Calculated properties

We ran DFT-r2SCAN on MgHg₂BeTe₄ [#82] and found that its unit cell volume (Z = 2) is 500.4 Å³ and its volume per atom is 31.27 Å³.
We ran HSEsol on Sc2ZnAl [Fm-3m] and found that its unit cell volume is 297.3 Å³ and its number of formula units Z is 4.